formula & symmetry & method & conventional cell volume [Å³] & number of formula units Z \\
\hline
LaThB2C2 & P21/m & r2SCAN & 192.2 & 2 \\